Computed values

At the PET-OMat-S (machine-learned potential) level, Hf2TiRh3 in P4/mmm shows a volume of the unit cell of 99.40 Å³, a number of atoms in the cell of 6 and a volume per atom of 16.57 Å³.